Simulation summary

Co17Ni12 [I-43m]; r²SCAN; conventional cell volume (Z = 2): 628.7 Å³